## Ca2Pd5Au12 [#166]
r²SCAN results
density: 13.89 g/cm³
energy above competing phases: 30 meV/atom
cohesive energy: 3.77 eV/atom
states at Fermi level: 0.31 per eV per atom

## nevskite (BiSe) [P-3m1]
r²SCAN+rVV10 results
density: 7.93 g/cm³
energy above competing phases: 5 meV/atom
cohesive energy: 2.97 eV/atom
states at Fermi level: 0.06 per eV per atom
observed: density 8.31 g/cm³ (nevskite)

## NiSi2 (nickel disilicide) [#225], ε_biax = -0.75% in the (001) plane
r²SCAN results
density: 4.905 g/cm³
mean distance to the nearest neighbour: 2.329 Å
shortest distance from Ni to its first shell of neighbours: 2.329 Å
longest distance from Ni to its first shell of neighbours: 2.329 Å
strain normal to the (001) plane: 1.205 %
observed: unstrained NiSi2 (cubic, Fm-3m): density 4.83 g/cm³ (298 K)

## rock-salt erbium phosphide, ε_biax = +1.2% in the (110) plane
PBEsol results
remark: not the ground state
density: 7.591 g/cm³
mean distance to the nearest neighbour: 2.778 Å
shortest distance from Er to its first shell of neighbours: 2.778 Å
longest distance from Er to its first shell of neighbours: 2.811 Å
strain normal to the (110) plane: -1.197 %
observed: unstrained ErP (Fm-3m): density 7.472 g/cm³ (X-ray)

## Fe2IrGa [#216]
r²SCAN results
density: 12 g/cm³

## CuNiCoSnS4 [#3]
r²SCAN+rVV10 results
density: 4.74 g/cm³
energy above competing phases: 69 meV/atom
cohesive energy: 4.16 eV/atom

## TiWN2 [#160]
r²SCAN results
density: 10.96 g/cm³
cohesive energy: 6.60 eV/atom
states at Fermi level: 0.43 per eV per atom

## Ni2Pt [P21/m]
r²SCAN results
density: 13.88 g/cm³
cohesive energy: 5.07 eV/atom
states at Fermi level: 0.788 per eV per atom